DFT results

[r²SCAN] Ru5Ta6W (space group No. 71): states at the Fermi level per eV per atom of its element (Ta 5d) = 0.82, states at the Fermi level per eV per atom of its element (W 5d) = 0.20, states at the Fermi level per eV per atom of its element (Ru 4d) = 0.76
[WC] IrPtSc2 (space group No. 123) (remark: doubtful): density of states within about 0.2 eV of the Fermi level = 0.456 states/eV per atom
[r2SCAN+rVV10] BrCdCl4Ga (space group No. 12): hole mass (along b) = 0.79 m_e, hole mass (along a) = 6.1 m_e
[r²SCAN] As2La4O3S6 (space group No. 45): electron mass (along a) = 0.72 m_e, electron mass (along c) = 0.79 m_e, electron mass (along b) = 2.3 m_e
[r2SCAN+D3(BJ)+SOC] IrPd3Pt4 (space group No. 12), neutral Pd-on-Ir antisite (PdIr), 32-atom simulation cell, with respect to the elemental phases (remark: doubtful: it includes the strain energy of another functional's geometry): formation energy = -0.45 eV
[r²SCAN] MgTe (magnesium telluride) (space group No. 216) (remark: signs depend on the cell's orientation): second-harmonic coefficient (d14) = 10.4 pm/V
[r2SCAN with HSE06 band edges] SrS3 (strontium trisulfide) (space group No. 113), missing S atom (VS), 4e (0.18, 0.68, 0.47), under optimal growth conditions for forming this defect (remark: further charges may be stable): formation energy with Fermi level in mid gap = 0.86 eV
[r2SCAN+U] MgMn2O8V2 (space group No. 38), 300 K: frequency below which heat is carried in 100 nm grains (50%) = 86 cm-1, frequency below which heat is carried in 100 nm grains (90%) = 246 cm-1
[HSE06 with spin–orbit coupling] HP2-silicon(IV) sulfide, hole-type charge carriers: highest power factor over relaxation time (300 K) = 7.3 ×10¹⁰ W/(m K² s), highest power factor over relaxation time (600 K) = 9.1 ×10¹⁰ W/(m K² s)
[HSE06 with spin–orbit coupling] MgSb2Te4 (space group No. 166), hole-type charge carriers: highest power factor over relaxation time (with a coefficient of at least 100 microvolt per K, 300 K) = 2.7 ×10¹⁰ W/(m K² s)
[HSE06 with spin–orbit coupling] C4H6ClLiO6 (space group No. 2), hole-type charge carriers (remark: The holes are so heavy that they may hop rather than move in bands, which the calculation assumes): Seebeck coefficient at 300 K (doping 1e+18 per cm³) = 809 μV/K, Seebeck coefficient at 300 K (doping 1e+19 per cm³) = 611 μV/K, Seebeck coefficient at 300 K (doping 1e+20 per cm³) = 412 μV/K, Seebeck coefficient at 300 K (doping 1e+21 per cm³) = 213 μV/K
[r2SCAN+U] KNiCl3 (potassium trichloronickelate(II)) (space group No. 185): shear modulus = 9.1 GPa, Young's modulus = 23.9 GPa, Poisson ratio = 0.31, density = 2.81 g/cm³, hydrostatic bulk modulus = 20.8 GPa, universal anisotropy index = 1.3